Computed values

formula & space group & theory & Voigt–Reuss–Hill shear modulus [GPa] & modulus of elasticity (Hill average) [GPa] & elastic tensor component C$_{11}$ [GPa] & elastic tensor component C$_{12}$ [GPa] & elastic tensor component C$_{44}$ [GPa] & Poisson's ratio (Voigt–Reuss–Hill average) \\
\hline
B2 CuPd & Pm-3m & PET-OMat-S (machine-learned potential) & 44.30 & 121.0 & 168.8 & 141.5 & 92.00 & 0.366 \\
B2 CaCd & Pm-3m & PET-OMAD-S (machine-learned potential) & 19.81 & 50.26 & 50.43 & 29.08 & 29.94 & 0.269 \\